First-principles data

Calculations on YAg2SnCl8 (P2/m, monoclinic) with r2SCAN+rVV10 yield an energy above hull of 68 meV/atom, a cohesive energy of 3.52 eV/atom, a states at Fermi level of 0.27 per eV per atom, an unenhanced Sommerfeld coefficient of 7.6 mJ/(mol K²), a density of 3.77 g/cm³ and a formation energy with spin-orbit coupling of -1.463 eV/atom. With DFT-r2SCAN, we obtain for ordered Sr0.2Ca0.8O (C2/m, monoclinic) an isochoric heat capacity (50 K) of 4.2 J/(mol K), an isochoric heat capacity (100 K) of 18.0 J/(mol K), an isochoric heat capacity (200 K) of 35.8 J/(mol K), an isochoric heat capacity (298 K) of 42.6 J/(mol K), an isochoric heat capacity (600 K) of 47.8 J/(mol K) and an isochoric heat capacity (1000 K) of 49.2 J/(mol K). With PBEsol+DMFT, we obtain for a (001)-cut slab of Co2Pt (about 11 Å thick) an electronic heat capacity coefficient γ of 69.03 mJ/(mol K²). With r2SCAN+rVV10, we obtain for BaAgAuGeS4 (C2, monoclinic) a vibrational entropy (50 K) of 56.0 J/(mol K), a vibrational entropy (100 K) of 124.8 J/(mol K), a vibrational entropy (200 K) of 227.2 J/(mol K), a vibrational entropy (298 K) of 298.4 J/(mol K), a vibrational entropy (600 K) of 431.2 J/(mol K) and a vibrational entropy (1000 K) of 532.0 J/(mol K). Calculations on ZrRhIrAl (F-43m, cubic) with DFT-r2SCAN yield an energy above hull of 66 meV/atom, a cohesive energy of 6.46 eV/atom, a states at Fermi level of 0.65 per eV per atom, an unenhanced Sommerfeld coefficient of 6.16 mJ/(mol K²), a density of 10.89 g/cm³ and a formation energy with spin-orbit coupling of -0.992 eV/atom. With r2SCAN+rVV10, we obtain for non-crystalline Al0.33Si0.31Hf0.24Mg0.12O1.71 (remark: a learned potential made the glass) a vibrational entropy at 300 K of 1.90 k_B per atom and a zero-point energy of 87.5 meV/atom. Calculations on NbSiSb (P4/nmm, tetragonal) with PBEsol+DMFT yield an electronic heat capacity coefficient γ of 1.452 mJ/(mol K²). With PBEsol+DMFT, we obtain for Sr2RuGa (R3m, rhombohedral) (+1.5% biaxial strain in the (0001) plane, other dimensions held) an electronic heat capacity coefficient γ of 10.652 mJ/(mol K²). With PBEsol+DMFT, we obtain for NbVCrCo (I4/mmm, tetragonal) an electronic heat capacity coefficient γ of 15.972 mJ/(mol K²). With DFT-r2SCAN, we obtain for iridium trifluoride (IrF3) (Fd-3m, cubic) a vibrational entropy (50 K) of 10.0 J/(mol K), a vibrational entropy (100 K) of 28.4 J/(mol K), a vibrational entropy (200 K) of 63.6 J/(mol K), a vibrational entropy (298 K) of 92.4 J/(mol K), a vibrational entropy (600 K) of 153.6 J/(mol K) and a vibrational entropy (1000 K) of 202.4 J/(mol K). Calculations on Y2NiZnSi2 (Pmm2, orthorhombic) with DFT-r2SCAN yield an energy above hull of 7 meV/atom, a cohesive energy of 4.73 eV/atom, a states at Fermi level of 0.52 per eV per atom, an unenhanced Sommerfeld coefficient of 7.32 mJ/(mol K²) and a density of 5.23 g/cm³. Calculations on V3SiC2 (P63/mmc) with DFT-r2SCAN yield an energy above hull of 63 meV/atom, a cohesive energy of 6.22 eV/atom, a states at Fermi level of 0.64 per eV per atom, an unenhanced Sommerfeld coefficient of 9.06 mJ/(mol K²) and a density of 5.43 g/cm³. Calculations on ZrRhSn (P-62m, hexagonal) with DFT-r2SCAN yield an energy above hull of 13 meV/atom, a cohesive energy of 5.62 eV/atom, a states at Fermi level of 0.22 per eV per atom, an unenhanced Sommerfeld coefficient of 1.56 mJ/(mol K²), a density of 9.11 g/cm³ and a formation energy with spin-orbit coupling of -0.824 eV/atom. With r2SCAN+rVV10, harmonic, we obtain for CdAlSbTe (R3m, rhombohedral) a ratio of the lowest phonon gap's upper edge to its lower (1 if there is no gap) by r2SCAN of 1.08, a zero-point energy by r2SCAN of 27.7 meV per atom and a vibrational entropy at 298 K by r2SCAN of 159.2 J/(mol K). Calculations on CoAu4Mg3 (I4/mmm, tetragonal) with PBEsol+DMFT yield an electronic heat capacity coefficient γ of 41.536 mJ/(mol K²). With a learned potential, harmonic, on a structure that the potential relaxed and DFT didn't, we obtain for calcium metaantimonate (CaSb2O6) (P-31m, trigonal) a ratio of the lowest phonon gap's upper edge to its lower (1 if there is no gap) by a learned potential of 1.22, a zero-point energy by a learned potential of 75.2 meV per atom and a vibrational entropy at 298 K by a learned potential of 153.0 J/(mol K). Calculations on monoclinic KClO3 (P21/m) with DFT-r2SCAN yield an isochoric heat capacity (50 K) of 37.0 J/(mol K), an isochoric heat capacity (100 K) of 61.5 J/(mol K), an isochoric heat capacity (200 K) of 80.5 J/(mol K), an isochoric heat capacity (298 K) of 93.0 J/(mol K), an isochoric heat capacity (600 K) of 112.5 J/(mol K) and an isochoric heat capacity (1000 K) of 119.5 J/(mol K). In the lab, KClO3 (P21/m) shows a heat capacity of 100 J/(mol K) (298 K). With DFT-r2SCAN, we obtain for GaAlO3 (Pna21, orthorhombic) an isochoric heat capacity (50 K) of 6.5 J/(mol K), an isochoric heat capacity (100 K) of 25.5 J/(mol K), an isochoric heat capacity (200 K) of 62.5 J/(mol K), an isochoric heat capacity (298 K) of 86.0 J/(mol K), an isochoric heat capacity (600 K) of 112.0 J/(mol K) and an isochoric heat capacity (1000 K) of 120.0 J/(mol K). With PBEsol+DMFT, we obtain for CsCl-type ruthenium aluminide (RuAl) (-1.6% biaxial strain in the (110) plane) an electronic heat capacity coefficient γ of 4.352 mJ/(mol K²). Calculations on YTaB4 (P6/mmm, hexagonal) with r2SCAN, harmonic yield a ratio of the lowest phonon gap's upper edge to its lower (1 if there is no gap) by r2SCAN of 1.38, a zero-point energy by r2SCAN of 87.4 meV per atom and a vibrational entropy at 298 K by r2SCAN of 82.2 J/(mol K). Calculations on TaRuPt4 (F-43m, cubic) with PBEsol+DMFT yield an electronic heat capacity coefficient γ of 28.146 mJ/(mol K²). With DFT-r2SCAN, we obtain for Y7Pd2Pt2 (Imm2, orthorhombic) an energy above hull of 49 meV/atom, a cohesive energy of 5.23 eV/atom, a states at Fermi level of 0.92 per eV per atom, an unenhanced Sommerfeld coefficient of 23.8 mJ/(mol K²), a density of 7.22 g/cm³ and a formation energy with spin-orbit coupling of -0.827 eV/atom. With DFT-r2SCAN, we obtain for TiNbC (R-3m) an energy above hull of 70 meV/atom, a cohesive energy of 6.87 eV/atom, a states at Fermi level of 0.54 per eV per atom, an unenhanced Sommerfeld coefficient of 3.84 mJ/(mol K²) and a density of 6.17 g/cm³. With DFT-r2SCAN, we obtain for Zn2P2S7 (C2, monoclinic) a vibrational entropy (50 K) of 31 J/(mol K), a vibrational entropy (100 K) of 94 J/(mol K), a vibrational entropy (200 K) of 208 J/(mol K), a vibrational entropy (298 K) of 295 J/(mol K), a vibrational entropy (600 K) of 471 J/(mol K) and a vibrational entropy (1000 K) of 607 J/(mol K).